Calculated properties

Q: What does r²SCAN give for the B_i defect in V8C7 in P4_332?
A: The binding energy Eb of one inserted B atom is -1.48 eV, the change in cell volume induced by one extra boron atom is 1.4 Å^3 and the change in total magnetic moment of the cell on adding one B atom is 0.00 μ_B.